Nb3C2 (R-3c) | r²SCAN | bulk resistivity at room temperature 54.5 uOhm cm
cubic In2 Li1 Pt1 (Fm-3m) | PBEsol | bulk resistivity at room temperature 11.1 uOhm cm
W2Mo2GeSi7 (P4mm) | PBEsol | bulk resistivity at room temperature 15.0 uOhm cm
PtPd3 (Pmm2) | PBEsol | bulk resistivity at room temperature 20.1 uOhm cm
rhombohedral Ag1 Cu1 (R-3m) | PBEsol | bulk resistivity at room temperature 2.5 uOhm cm
rhombohedral Pt1 Sr2 Zn1 (R3m) | r²SCAN | bulk resistivity at room temperature 15.0 uOhm cm
Ta2WMoC4 (P3m1), on the lattice of Ta2WMoN4 | PBEsol | bulk resistivity at room temperature 52.0 uOhm cm
tetragonal B2 Hf1 Ni2 (I4/mmm) | PBEsol | bulk resistivity at room temperature 12.9 uOhm cm